{"compound": "CuCoP2S6", "space_group": "P-31c", "method": "r2SCAN+rVV10", "magnetization M [μB/atom]": 0.00}
{"compound": "GdHfF7", "space_group": "P21", "method": "DFT (r2SCAN)", "magnetization M [μB/atom]": 0.00}
{"compound": "CaHgSn2O6", "space_group": "Pmn21", "method": "DFT (r2SCAN)", "magnetization M [μB/atom]": 0.00}
{"compound": "Li2Ni3RhO8", "space_group": "C2/m", "method": "r2SCAN+U", "magnetization M [μB/atom]": 0.07}
{"compound": "TlTa2Se4", "space_group": "Imm2", "method": "DFT (r2SCAN)", "magnetization M [μB/atom]": 0.00}
{"compound": "rubidium fluorosulfite (RbSO2F)", "space_group": "P21/m", "method": "r2SCAN+rVV10", "magnetization M [μB/atom]": 0.00}
{"compound": "Hg2SnF4", "space_group": "I4/mmm", "method": "DFT (r2SCAN)", "magnetization M [μB/atom]": 0.00}
{"compound": "(110)-oriented FeCu3 surface", "space_group": "P4/mmm", "system": "7.2 Å thick film", "method": "DFT-PBE", "magnetization M [μB/atom]": 0.69}
{"compound": "La2ZnO2Cl4", "space_group": "P-4m2", "method": "r2SCAN+rVV10", "magnetization M [μB/atom]": 0.00}
{"compound": "LuIr7", "space_group": "Fm-3m", "method": "DFT-PBE", "magnetization M [μB/atom]": 0.00}
{"compound": "Nb12SnGeSb2", "space_group": "Fm-3", "method": "DFT (r2SCAN)", "magnetization M [μB/atom]": 0.00}
{"compound": "Mn3Co5B2", "space_group": "P4/mbm", "method": "DFT (r2SCAN)", "remark": "the magnetic order is undecided", "magnetization M [μB/atom]": 1.26}
{"compound": "Zr4Ir7Ge6", "space_group": "Im-3m", "method": "DFT-PBE", "magnetization M [μB/atom]": 0.00}
{"compound": "ScTi2N3", "space_group": "Immm", "method": "DFT (r2SCAN)", "magnetization M [μB/atom]": 0.00}
{"compound": "Na2Gd6C3F8", "space_group": "P-3m1", "method": "DFT-PBE", "magnetization M [μB/atom]": 0.00}
{"compound": "uranyl selenate (UO2(SeO4))", "space_group": "P21/c", "method": "HSE06+D3", "magnetization M [μB/atom]": 0.00}